Calculated properties

formula & symmetry & functional & max. polar LO freq. [cm^-1] \\
\hline
SmNaSe₂ & R3̄m, #166 & r²SCAN and r²SCAN+rVV10 & 219 \\